{"formula": "Ga2SbAs", "sg": "I-42d", "xc": "Boltzmann equation in r2SCAN+rVV10", "ratio of coherence conductivity κc to total lattice thermal conductivity κL at 300 K (BTE with the r2SCAN functional) [%]": 1.04, "κL anisotropy (max/min) at 300 K from the r²SCAN phonon BTE": 1.14, "lattice thermal conductivity along the least conductive direction at 300 K (BTE, r2SCAN) [W/mK]": 20.05, "average relative linewidth ⟨Γ/ω⟩ at 300 K from the r2SCAN phonon Boltzmann equation [%]": 0.50, "average κ_lat (r2SCAN+vdW, 300 K) [W/mK]": 21.89}
{"formula": "wurtzite ZnS", "sg": "P63mc", "expt.": "ZnS (cubic, F-43m): thermal conductivity = 26.6 W/(m K) (single crystal, 298 K)", "xc": "Boltzmann equation in r2SCAN", "ratio of coherence conductivity κc to total lattice thermal conductivity κL at 300 K (BTE with the r2SCAN functional) [%]": 0.20, "κL anisotropy (max/min) at 300 K from the r²SCAN phonon BTE": 1.04, "lattice thermal conductivity along the least conductive direction at 300 K (BTE, r2SCAN) [W/mK]": 36.53, "mean fractional phonon linewidth ⟨Γ/ω⟩ at T = 300 K from r²SCAN [%]": 1.8, "BTE-calculated mean phonon thermal conductivity κph at 300 K using the r²SCAN functional [W/mK]": 36.98}
{"formula": "ordered GeSe0.25S0.75", "sg": "P-1", "xc": "Boltzmann equation in r2SCAN+D4", "ratio of coherence conductivity κc to total lattice thermal conductivity κL at 300 K (BTE with the r2SCAN functional) [%]": 4.00, "BTE-calculated mean phonon thermal conductivity κph at 300 K using the r²SCAN functional [W/mK]": 3.98, "average frequency-normalised phonon broadening at 300 K from r2SCAN including dispersion interactions [%]": 1.2, "lattice thermal conductivity along the least conductive direction at 300 K (BTE, r2SCAN) [W/mK]": 1.12, "ratio of the largest to the smallest principal lattice thermal conductivity at 300 K in r2SCAN with van der Waals interactions": 6.72}
{"formula": "Zn3V2O8", "sg": "Cmce", "xc": "Boltzmann equation in r2SCAN", "ratio of coherence conductivity κc to total lattice thermal conductivity κL at 300 K (BTE with the r2SCAN functional) [%]": 16.82, "κL anisotropy (max/min) at 300 K from the r²SCAN phonon BTE": 1.26, "lattice thermal conductivity along the least conductive direction at 300 K (BTE, r2SCAN) [W/mK]": 3.03, "average relative linewidth ⟨Γ/ω⟩ at 300 K from the r2SCAN phonon Boltzmann equation [%]": 3.88, "lattice thermal conductivity (κxx + κyy + κzz)/3 at 300 K in r2SCAN [W/mK]": 3.3}
{"formula": "2H-WS2", "sg": "P63/mmc", "expt.": "thermal conductivity = 53 W/(m K) (bilayer)", "xc": "Boltzmann equation in r2SCAN+rVV10", "ratio of coherence conductivity κc to total lattice thermal conductivity κL at 300 K (BTE with the r2SCAN functional) [%]": 0.00, "κL anisotropy (max/min) at 300 K from the r²SCAN phonon BTE": 51.88, "lattice thermal conductivity along the least conductive direction at 300 K (BTE, r2SCAN) [W/mK]": 3.88, "average relative linewidth ⟨Γ/ω⟩ at 300 K from the r2SCAN phonon Boltzmann equation [%]": 0.10, "average κ_lat (r2SCAN+vdW, 300 K) [W/mK]": 135.4}
{"formula": "Ba2MnTe3", "sg": "Pnma", "xc": "Boltzmann equation in r2SCAN", "ratio of coherence conductivity κc to total lattice thermal conductivity κL at 300 K (BTE with the r2SCAN functional) [%]": 11.32, "average relative linewidth ⟨Γ/ω⟩ at 300 K from the r2SCAN phonon Boltzmann equation [%]": 1.53}
{"formula": "GaSiTe", "sg": "R-3m", "xc": "Boltzmann equation in r2SCAN+rVV10", "ratio of coherence conductivity κc to total lattice thermal conductivity κL at 300 K (BTE with the r2SCAN functional) [%]": 0.17, "ratio of the largest to the smallest principal lattice thermal conductivity at 300 K in r2SCAN with van der Waals interactions": 14.0, "κ_lat along the lowest-conductivity axis (T = 300 K, r2SCAN+rVV10) [W/mK]": 2.40, "average frequency-normalised phonon broadening at 300 K from r2SCAN including dispersion interactions [%]": 0.4, "BTE-calculated mean phonon thermal conductivity κph at 300 K using the r²SCAN functional [W/mK]": 23.24}
{"formula": "Ga3AlO6", "sg": "R-3", "xc": "Boltzmann equation in r2SCAN", "ratio of coherence conductivity κc to total lattice thermal conductivity κL at 300 K (BTE with the r2SCAN functional) [%]": 6.00, "κL anisotropy (max/min) at 300 K from the r²SCAN phonon BTE": 1.28, "lattice thermal conductivity along the least conductive direction at 300 K (BTE, r2SCAN) [W/mK]": 11.47, "average relative linewidth ⟨Γ/ω⟩ at 300 K from the r2SCAN phonon Boltzmann equation [%]": 1.60, "lattice thermal conductivity (κxx + κyy + κzz)/3 at 300 K in r2SCAN [W/mK]": 12.5}
{"formula": "AlAsO3", "sg": "R-3", "xc": "Boltzmann equation in r2SCAN+rVV10", "ratio of coherence conductivity κc to total lattice thermal conductivity κL at 300 K (BTE with the r2SCAN functional) [%]": 0.95, "average frequency-normalised phonon broadening at 300 K from r2SCAN including dispersion interactions [%]": 0.9, "BTE-calculated mean phonon thermal conductivity κph at 300 K using the r²SCAN functional [W/mK]": 37.88}
{"formula": "CsLuCdTe3", "sg": "Cmcm", "xc": "Boltzmann equation in r2SCAN+rVV10", "ratio of coherence conductivity κc to total lattice thermal conductivity κL at 300 K (BTE with the r2SCAN functional) [%]": 6.35, "κL anisotropy (max/min) at 300 K from the r²SCAN phonon BTE": 3.55, "lattice thermal conductivity along the least conductive direction at 300 K (BTE, r2SCAN) [W/mK]": 0.47, "average relative linewidth ⟨Γ/ω⟩ at 300 K from the r2SCAN phonon Boltzmann equation [%]": 2.02, "BTE-calculated mean phonon thermal conductivity κph at 300 K using the r²SCAN functional [W/mK]": 1.11, "r²SCAN+rVV10 κl,avg at T = 300 K and grain size d = 20 nm [W/mK]": 0.628}
{"formula": "LuGaO3", "sg": "P63cm", "xc": "Boltzmann equation in r2SCAN", "ratio of coherence conductivity κc to total lattice thermal conductivity κL at 300 K (BTE with the r2SCAN functional) [%]": 4.03, "κL anisotropy (max/min) at 300 K from the r²SCAN phonon BTE": 1.20, "smallest principal value of the lattice thermal conductivity tensor at 300 K calculated with the r²SCAN functional [W/mK]": 14.27, "average relative linewidth ⟨Γ/ω⟩ at 300 K from the r2SCAN phonon Boltzmann equation [%]": 1.86, "BTE-calculated mean phonon thermal conductivity κph at 300 K using the r²SCAN functional [W/mK]": 15.21}
{"formula": "TlLaSe2", "sg": "R-3m", "xc": "Boltzmann equation in r2SCAN", "ratio of coherence conductivity κc to total lattice thermal conductivity κL at 300 K (BTE with the r2SCAN functional) [%]": 6.40, "κL anisotropy (max/min) at 300 K from the r²SCAN phonon BTE": 1.63, "lattice thermal conductivity along the least conductive direction at 300 K (BTE, r2SCAN) [W/mK]": 0.78, "average relative linewidth ⟨Γ/ω⟩ at 300 K from the r2SCAN phonon Boltzmann equation [%]": 3.68, "lattice thermal conductivity (κxx + κyy + κzz)/3 at 300 K in r2SCAN [W/mK]": 1.1}
{"formula": "ordered MgSe0.75S0.25", "sg": "R3m", "xc": "Boltzmann equation in r2SCAN+rVV10", "ratio of coherence conductivity κc to total lattice thermal conductivity κL at 300 K (BTE with the r2SCAN functional) [%]": 1.03, "κL anisotropy (max/min) at 300 K from the r²SCAN phonon BTE": 1.49, "lattice thermal conductivity along the least conductive direction at 300 K (BTE, r2SCAN) [W/mK]": 12.17, "average relative linewidth ⟨Γ/ω⟩ at 300 K from the r2SCAN phonon Boltzmann equation [%]": 0.73, "average κ_lat (r2SCAN+vdW, 300 K) [W/mK]": 16.2}
{"formula": "Ga2AlN3", "sg": "Cmc21", "xc": "Boltzmann equation in r2SCAN", "ratio of coherence conductivity κc to total lattice thermal conductivity κL at 300 K (BTE with the r2SCAN functional) [%]": 0.10, "κL anisotropy (max/min) at 300 K from the r²SCAN phonon BTE": 1.09, "lattice thermal conductivity along the least conductive direction at 300 K (BTE, r2SCAN) [W/mK]": 113.69, "average relative linewidth ⟨Γ/ω⟩ at 300 K from the r2SCAN phonon Boltzmann equation [%]": 0.32, "lattice thermal conductivity (κxx + κyy + κzz)/3 at 300 K in r2SCAN [W/mK]": 119.6}
{"formula": "CaAlTiN3", "sg": "P21", "xc": "Boltzmann equation in r2SCAN", "ratio of coherence conductivity κc to total lattice thermal conductivity κL at 300 K (BTE with the r2SCAN functional) [%]": 1.53, "κL anisotropy (max/min) at 300 K from the r²SCAN phonon BTE": 1.21, "lattice thermal conductivity along the least conductive direction at 300 K (BTE, r2SCAN) [W/mK]": 15.16, "average relative linewidth ⟨Γ/ω⟩ at 300 K from the r2SCAN phonon Boltzmann equation [%]": 0.86, "lattice thermal conductivity (κxx + κyy + κzz)/3 at 300 K in r2SCAN [W/mK]": 16.6}
{"formula": "Y2Mo4O15", "sg": "P21/c", "xc": "Boltzmann equation in r2SCAN", "ratio of coherence conductivity κc to total lattice thermal conductivity κL at 300 K (BTE with the r2SCAN functional) [%]": 43.27, "κL anisotropy (max/min) at 300 K from the r²SCAN phonon BTE": 1.47, "lattice thermal conductivity along the least conductive direction at 300 K (BTE, r2SCAN) [W/mK]": 0.91, "average relative linewidth ⟨Γ/ω⟩ at 300 K from the r2SCAN phonon Boltzmann equation [%]": 5.12, "BTE-calculated mean phonon thermal conductivity κph at 300 K using the r²SCAN functional [W/mK]": 1.13}
{"formula": "Be2GeSiP4", "sg": "I-4", "xc": "Boltzmann equation in r2SCAN", "ratio of coherence conductivity κc to total lattice thermal conductivity κL at 300 K (BTE with the r2SCAN functional) [%]": 0.10, "κL anisotropy (max/min) at 300 K from the r²SCAN phonon BTE": 1.07, "lattice thermal conductivity along the least conductive direction at 300 K (BTE, r2SCAN) [W/mK]": 72.40, "average relative linewidth ⟨Γ/ω⟩ at 300 K from the r2SCAN phonon Boltzmann equation [%]": 0.25, "BTE-calculated mean phonon thermal conductivity κph at 300 K using the r²SCAN functional [W/mK]": 75.93}
{"formula": "Na3NiO3", "sg": "P-1", "xc": "Boltzmann equation in r2SCAN", "ratio of coherence conductivity κc to total lattice thermal conductivity κL at 300 K (BTE with the r2SCAN functional) [%]": 17.68, "mean fractional phonon linewidth ⟨Γ/ω⟩ at T = 300 K from r²SCAN [%]": 4.0}
{"formula": "GeSi2O6", "sg": "C2/c", "xc": "Boltzmann equation in r2SCAN", "ratio of coherence conductivity κc to total lattice thermal conductivity κL at 300 K (BTE with the r2SCAN functional) [%]": 11.67, "κL,max/κL,min (r2SCAN, 300 K)": 1.78, "smallest principal value of the lattice thermal conductivity tensor at 300 K calculated with the r²SCAN functional [W/mK]": 2.78, "mean fractional phonon linewidth ⟨Γ/ω⟩ at T = 300 K from r²SCAN [%]": 2.8, "BTE-calculated mean phonon thermal conductivity κph at 300 K using the r²SCAN functional [W/mK]": 4.02}
{"formula": "ordered W0.25Mo0.75Se2", "sg": "P-6m2", "xc": "Boltzmann equation in r2SCAN+rVV10", "ratio of coherence conductivity κc to total lattice thermal conductivity κL at 300 K (BTE with the r2SCAN functional) [%]": 0.15, "κL anisotropy (max/min) at 300 K from the r²SCAN phonon BTE": 33.34, "lattice thermal conductivity along the least conductive direction at 300 K (BTE, r2SCAN) [W/mK]": 1.50, "average relative linewidth ⟨Γ/ω⟩ at 300 K from the r2SCAN phonon Boltzmann equation [%]": 0.27, "average κ_lat (r2SCAN+vdW, 300 K) [W/mK]": 33.8}
{"formula": "Zn3BeS4", "sg": "R3m", "xc": "Boltzmann equation in r2SCAN", "ratio of coherence conductivity κc to total lattice thermal conductivity κL at 300 K (BTE with the r2SCAN functional) [%]": 1.83, "κL anisotropy (max/min) at 300 K from the r²SCAN phonon BTE": 1.15, "lattice thermal conductivity along the least conductive direction at 300 K (BTE, r2SCAN) [W/mK]": 16.76, "average relative linewidth ⟨Γ/ω⟩ at 300 K from the r2SCAN phonon Boltzmann equation [%]": 1.16, "BTE-calculated mean phonon thermal conductivity κph at 300 K using the r²SCAN functional [W/mK]": 18.39, "average lattice thermal conductivity at 300 K for a grain size of 20 nm (r2SCAN) [W/mK]": 3.92}